orthorhombic Ru₃MoSc₂ [Cmmm]; DFT (r2SCAN); resistivity times mean free path along worst axis 32.9 ×10⁻¹⁶ Ω m²
SrAg2Te2 [Pnma]; r2SCAN+rVV10; electron mass (along b) 0.19 m_e; electron mass (along a) 0.48 m_e; electron mass (along c) 0.69 m_e
tetragonal SnIn₄Mg₄ [I4/mmm]; DFT (r2SCAN); plasma frequency 7.30 eV; rms Fermi velocity 11.2 ×10⁵ m/s; resistivity times mean free path 11.0 ×10⁻¹⁶ Ω m²; lowest plasma frequency 7.01 eV; highest plasma frequency 7.43 eV; resistivity times mean free path along best axis 10.8 ×10⁻¹⁶ Ω m²
orthorhombic PtBiAgS₃ [P2₁2₁2₁]; hybrid DFT (HSE06); calculated band gap 1.49 eV
orthorhombic Ga₅Pd₂Sc₅ [Immm]; DFT (r2SCAN); energy of formation -0.75 eV/atom
orthorhombic Ag₂Ir₂Ca₃SrN₂ [Fmmm]; hybrid DFT (HSE06); volume 20.3 Å³/atom
orthorhombic InMg₂SbN₄ [Pmn2₁], magnesium-site vacancy (VMg); r2SCAN with HSE06 band edges (remark: further charges may be stable); zero phonon line (electron capture at charge +1) 1.14 eV; relaxation energy (electron capture at charge +1) 0.85 eV
rhombohedral Pu₃NpK₃S₈ [R3̄m]; r2SCAN+rVV10; site moments (Np) 3.03 μB; site moments (Pu) 4.72 μB